r²SCAN+rVV10 predicts that C6H16N6NiS2 (P-1, #2) has an elastic constant C11 of 22.1 GPa, an elastic constant C12 of 6.3 GPa, an elastic constant C13 of 14.3 GPa, an elastic constant C22 of 29.0 GPa, an elastic constant C23 of 13.9 GPa and an elastic constant C33 of 37.1 GPa. r²SCAN gives Bi3O5 (P-1, #2) an elastic constant C44 of 32.7 GPa, an elastic constant C55 of 42.6 GPa, an elastic constant C66 of 21.9 GPa, an elastic constant C14 of -2.4 GPa, an elastic constant C15 of 9.9 GPa and an elastic constant C16 of 8.9 GPa. r²SCAN gives Hf3ZrN (Cm, #8) an elastic constant C11 of 264 GPa, an elastic constant C12 of 92.4 GPa, an elastic constant C13 of 66.1 GPa, an elastic constant C22 of 234 GPa, an elastic constant C23 of 94.5 GPa and an elastic constant C33 of 230 GPa. r²SCAN predicts that Mo2Ru3Ga (P4/mmm, #123) has an elastic constant C11 of 423 GPa, an elastic constant C12 of 154 GPa, an elastic constant C13 of 241 GPa, an elastic constant C33 of 332 GPa, an elastic constant C44 of 146 GPa and an elastic constant C66 of 113 GPa.